Calculated properties

hexagonal ScNi6Ge6 (P6/mmm) by r2SCAN meta-GGA → plasma frequency ωp 2.87 eV, Fermi-surface rms average of vF 3.82 ×10⁵ m/s, interconnect figure of merit ρλ 25.5 ×10⁻¹⁶ Ω m², minimum plasma frequency 2.20 eV, plasma frequency along the direction where it is highest 3.87 eV, ρλ product along the best axis 16.0 ×10⁻¹⁶ Ω m²
orthorhombic MnRhIrPt (Pmmm) by r2SCAN meta-GGA → plasma frequency ωp 4.82 eV, Fermi-surface rms average of vF 4.38 ×10⁵ m/s, interconnect figure of merit ρλ 10.2 ×10⁻¹⁶ Ω m², minimum plasma frequency 4.62 eV, plasma frequency along the direction where it is highest 4.96 eV, ρλ product along the best axis 9.77 ×10⁻¹⁶ Ω m²